DFT results

ZrSbSe (Immm) by r2SCAN meta-GGA → electronic density of states N(E$_{F}$) with SO coupling 0.14 per eV per atom
(110) tetragonal V$_{4}$MoFe surface (P4/mmm, no. 123), V$_{4}$MoFe termination above V$_{4}$MoFe by r2SCAN meta-GGA → on-site magnetic moment μ of the outermost Fe atoms 2.57 Bohr magnetons
TiNiCuAl (F-43m), -1% biaxial strain in the (001) plane by HSE12s → average volume per atom 12.8 A^3/atom
monoclinic KCuScCl$_{6}$ (C2, no. 5) by r2SCAN+rVV10 shifted to the HSE06 gap → refractive index n (λ → ∞) 1.74, ion-clamped dielectric constant 3.01, n at 589 nm 1.77, double refraction at long wavelengths 0.112, refractive-index anisotropy at 589 nm 0.137, V-number 23
Ca3Ag8 (Im-3m), neutral Ag vacancy, site 24h at 0 0.34 0.34, Ag-rich by r2SCAN meta-GGA → unrelaxed E$_{form}$ 0.91 eV, total moment difference (final − initial) 0.0 Bohr magnetons
monoclinic LiMoF$_{4}$ (P2$_{1}$/c, no. 14) by r2SCAN+U → Néel point 3.6 K, molecular-field ordering temperature 5.8 K, Curie–Weiss θ -5.2 K, magnon band width 1.1 meV, maximum magnon velocity v$_{max}$ 0.38 km s⁻¹, smallest spin wave velocity 0.18 km s⁻¹
orthorhombic NbV$_{4}$Mo$_{3}$ (Pmmm, no. 47) by r2SCAN meta-GGA → EFG tensor eigenvalue V$_{zz}$ for Nb -2.41 ×10²¹ V/m², η of the EFG at Nb 0.51, magnitude of C$_{Q}$(Nb) 18.6 MHz, highest zero-field quadrupole resonance frequency of the Nb nuclei 3.04 MHz
AgZn6Ga (R-3) by r2SCAN meta-GGA → L* value 92, CIELAB red-green coordinate a* -1, b* value -1, colour coordinate C* (CIELAB) 1